Computed values

Compound & Symmetry & Functional & Result \\
\hline
CaMnO$_{2}$ (calcium manganese oxide) & C2/c & r2SCAN+U & unit cell volume (32 atoms) 394.2 Å³ \\
GaB$_{5}$N$_{4}$P$_{2}$ & Amm2 & GFN1-xTB (tight binding) & unit cell volume 308.7 Å³; number of atoms in the cell 24; volume per atom 12.86 Å³ \\
MoTa$_{2}$AlC$_{3}$ (molybdenum tantalum aluminum carbide) & Cm & PET-MAD-S 1.6 (machine-learned potential) & unit cell volume 161.0 Å³; number of atoms in the cell 14 \\
Co-In-Sn compound CoInSn$_{2}$ & P4/nmm & r2SCAN & unit cell volume 172.1 Å³; number of atoms in the cell 8 \\
PbHf$_{2}$ZrO$_{7}$ (lead hafnium zirconium oxide) & P2$_{1}$/m & HSE06 & unit cell volume (22 atoms) 318.7 Å³ \\
Pb$_{2}$AlNbO$_{6}$ (lead aluminum niobium oxide) & P4/mmm & PET-MAD-S 1.6 (machine-learned potential) & unit cell volume 122.1 Å³; number of formula units Z 1; volume per atom 12.21 Å³ \\
C16H28Cu4I4N4O2S2 & P-1 & r2SCAN+rVV10 & unit cell volume 713.4 Å³; number of atoms in the cell 60; volume per atom 11.89 Å³ \\
ordered W$_{0.5}$Mo$_{0.5}$S$_{2}$ & C2/m & PBE+D3(BJ) & unit cell volume (24 atoms) 416.1 Å³ \\